Simulation summary

| Crystal | Space group | Case | Method | Harmonic heat capacity at 298 K by a learned potential [J/(mol K)] |
|---|---|---|---|---|
| Ba2MgO6W | Fm-3m | element: Mg | a learned potential, harmonic, at constant volume, without any electrons' part, on a structure that the potential relaxed and DFT didn't | 197 |